tetragonal Sr<sub>2</sub>Sc<sub>2</sub>O<sub>5</sub> (#123) was studied in r2SCAN + SOC, where its spin-splitting energy ΔE (VB) equals 0.00 meV, its linear spin-splitting coefficient for holes equals 0.00 eV Å, its conduction band spin-splitting energy equals 0.00 meV and its spin-splitting coefficient α for conduction electrons equals 0.00 eV Å.